Crystal, Symmetry, Theory, Result
A15 V3Si, Pm-3n, r2SCAN, cell volume (8 atoms) 102.7 Å³; volume per atom 12.83 Å³
monoclinic SBr2 (sulfur dibromide), P21, rev-vdW-DF2, cell volume 176.0 Å³; number of formula units Z 2; volume per atom 29.33 Å³
Nb2AlC MAX phase, P63/mmc, SevenNet-l3i5 (machine-learned potential), cell volume 118.5 Å³; number of atoms in the cell 8
rhombohedral CdSnAsSb, R3m, r2SCAN, cell volume (hexagonal axes) 379.9 Å³; number of formula units Z 3
CuFe8Pt, Cmmm, PBEsol, cell volume (Z = 2) 231.5 Å³; volume per atom 11.57 Å³
rhombohedral LaAl3S6, R3, PET-MAD-S 1.6 (machine-learned potential), "cell volume (hexagonal axes, 30 atoms) 586.7 Å³"
orthorhombic Cr5Ga, Cmmm, r2SCAN, cell volume 160.0 Å³; number of atoms in the cell 12
trigonal Mn2FeCo2Ge, P-3m1, r2SCAN, cell volume 69.66 Å³; number of atoms in the cell 6; volume per atom 11.61 Å³